Calculated properties

r2SCAN with HSE06 band edges predicts that Au vacancy in BaAu2P4 (space group Fddd) (in the growth that favours it most) has an energy of defect formation with the Fermi level at the gap centre of 0.77 eV.

DD-RSH-CAM gives oxygen-site chlorine in orthorhombic BaTiO3 (4e (0.5, 0.24, 0.27)) (remark: further charges may be stable; By its imaginary polar vibration the perfect crystal would distort at 0 K, and these numbers are for the undistorted form) a PL FWHM (300 K, hole capture, initial charge 0) of 0.78 eV.

HSE06 + spin-orbit coupling predicts that AgCdInSe3 (space group Cm) has a Seebeck coefficient along the most conductive principal axis at 600 K without doping of -155 μV/K, a Seebeck coefficient along the most conductive principal axis at 900 K without doping of -93 μV/K, a zero-doping Seebeck coefficient at 600 K in the second most conductive principal direction of -506 μV/K, a zero-doping Seebeck coefficient at 900 K in the second most conductive principal direction of -348 μV/K, a 600 K undoped thermopower along the axis of third-highest σ of -638 μV/K and a 900 K undoped thermopower along the axis of third-highest σ of -442 μV/K.

PBEsol+DMFT at 600 K with a fixed double counting, paramagnetic predicts that TaNi2Te2 (space group Pnma) has a DMFT-calculated electronic gap of the paramagnet of 0.0 eV, a DMFT mass enhancement of 1.20, a γ_DMFT per f.u. of 6.7 mJ/(mol K²), a largest unscreened (instantaneous) local moment along one axis within DMFT of 1.01 μB and a largest long-lived local moment along one axis in paramagnetic DMFT of 0.10 μB.

r2SCAN+U gives CaV2O5 (space group Pmmn) a largest spin magnetic moment in an atom-centered sphere of 0.71 μB, an average spin splitting in the highest 1 eV of occupied states of 0.003 eV, a mean spin-splitting energy over the first 1 eV of the unoccupied bands of 0.004 eV and an energy of the most stable non-altermagnetic spin configuration with respect to the most stable altermagnetic one of 0.1 meV per magnetic atom.

r2SCAN meta-GGA predicts that CrIrGa2 (space group Fm-3m) has an absorptive part of the interband relative permittivity at 0.5 eV of 37, an absorptive part of the interband relative permittivity at 0.75 eV of 30, an absorptive part of the interband relative permittivity at 1 eV of 22, an absorptive part of the interband relative permittivity at 1.25 eV of 19, an absorptive part of the interband relative permittivity at 1.5 eV of 18 and an absorptive part of the interband relative permittivity at 2 eV of 15.

PET-MAD-S 1.6 (machine-learned potential) gives TaNb2W5 (space group Cmmm) a polycrystalline transverse sound velocity of 2.278 km/s and a Debye temperature from elastic constants of 296.8 K.

r2SCAN+rVV10 predicts that Sr2SnTe4 (space group Ama2) has an effective mass of electrons along the crystallographic c axis of 0.28 m₀, an electron effective mass along [100] of 0.34 m₀ and a me* along b of 0.42 m₀.

PET-OMAD-S (machine-learned potential) gives Zn2InPN4 (space group I-4) a lowest zone-centre optic mode frequency (negative when imaginary) of 137.8 1/cm.

r2SCAN meta-GGA gives CrZrSe3 (space group R-3) a ⟨q_Bader⟩(Cr) of 1.20 e, a ⟨q_Bader⟩(Zr) of 1.93 e and a ⟨q_Bader⟩(Se) of -1.04 e.

r2SCAN meta-GGA gives La2RhAgGa (space group P2_1/m) an ε′(633 nm) of -2.4 and an Im(ε) at 633 nm of 17.

r2SCAN with HSE06 band edges predicts that largely disordered NiTa/a-Al2O3, interfacial oxygen 7 nm⁻² (remark: a learned potential made the glass; doubtful) has a hole barrier height of 3.881 eV.

r2SCAN meta-GGA gives MnPtZnGa (space group I-4m2) an absorptive part of the interband relative permittivity at 0.5 eV of 39, an absorptive part of the interband relative permittivity at 0.75 eV of 37, an absorptive part of the interband relative permittivity at 1 eV of 32, an absorptive part of the interband relative permittivity at 1.25 eV of 23, an absorptive part of the interband relative permittivity at 1.5 eV of 23 and an absorptive part of the interband relative permittivity at 2 eV of 24.

DD-r2SCANH predicts that Ca3Si8P14 (space group P2_1/c) has a calculated band gap Eg of 1.6 eV.

r2SCAN meta-GGA gives Sc6Ir2O (space group P2_1/c) a formation enthalpy of -1.3 eV atom⁻¹.

r2SCAN with HSE06 band edges gives K on Ba's site in BaGa4O7 (space group Pmn21) (remark: further charges may be stable) a (-1/0) acceptor level above the valence band of 1.39 eV and a (-1/0) acceptor level below the conduction band of 3.20 eV.

r2SCAN meta-GGA predicts that LuWN3 (space group P2_1/m) (remark: without LO-TO splitting) has a top zone-centre optical mode of 961 1/cm.

r2SCAN meta-GGA predicts that SrTi(PO4)2 (space group C2/c) has a Fröhlich polaron coupling constant for holes of 7.13 and an effective LO phonon energy ħω_LO of 74 meV.

SCAN+rVV10 predicts that BaRhAl6 (space group P4/mmm) has an electronic DOS in a window of about ±0.4 eV centered on the Fermi energy of 0.362 states/eV per atom.

r2SCAN+U+rVV10 gives KPbCrCl6 (space group P312) a m* of holes parallel to the (001) plane of 18 m₀ and an effective hole mass along the crystallographic c axis of 14 m₀.

r2SCAN+rVV10 predicts that the Sn2Nb2O7(100) surface (space group C2/c) has an E_surf of 0.7 J/m².

r2SCAN + spin-orbit coupling predicts that holes in Li2SnTeO6 (space group Pnn2) has a thermopower at 600 K for a doping level of 1e+18 cm⁻³ of 745 μV/K, a thermopower at 600 K for a doping level of 1e+19 cm⁻³ of 546 μV/K, a thermopower at 600 K for a doping level of 1e+20 cm⁻³ of 349 μV/K and a thermopower at 600 K for a doping level of 1e+21 cm⁻³ of 161 μV/K.

r2SCAN meta-GGA gives CrV2Te4 (space group Cm) a shear modulus μ of 35 GPa and a Young's modulus (Y) of 86 GPa.

r2SCAN meta-GGA gives BaGeTeO6 (space group P-31c) an atomic volume of 15 Å^3/atom.